Task: estimate the r2SCAN+U result for rutile NiF₂ (temp. 600 K).
Answer: lattice thermal conductivity κL 8.1 W/mK, κL (isotopically pure) 8.1 W/mK, κL at 100 nm grain size 6.6 W/mK, lattice thermal diffusivity αL 2.3 mm²/s, ρc_v 3.55 MJ/(m³ K) and mode-heat-capacity-weighted average anharmonic linewidth as a percentage of frequency 3.3